Computed values

We ran DFT-PBEsol on Ca₂Li₅N₇Zr₃ (R3m) and found that its cell volume (hexagonal axes) is 556.9 Å³ and its number of formula units Z is 3. When Pb₄SSeTe₂ (P2/m) is calculated with DFT-PBEsol, the cell volume is 240.4 Å³, the number of formula units Z is 1 and the volume per atom is 30.05 Å³. When 2H-AsGa is calculated with GFN1-xTB (tight binding), the cell volume is 96.32 Å³ and the number of atoms in the cell is 4. When Sb₆Te₁₃ (P-3m1) is calculated with rev-vdW-DF2, the cell volume (19 atoms) is 625.9 Å³. We ran PET-OMat-S (machine-learned potential) on Mn₂V (I4/mmm) and found that its cell volume (Z = 2) is 69.32 Å³. We ran DFT-HSE06 on MoNb₃ (C2/m) and found that its cell volume is 137.2 Å³ and its number of formula units Z is 2. When AuNb₂ (P-1) is calculated with DFT-HSE06, the cell volume (Z = 2) is 106.3 Å³. We ran vdW-DF-cx on pyrite-type GeN2 (Pa-3) and found that its cell volume (Z = 4) is 103.5 Å³ and its volume per atom is 8.628 Å³.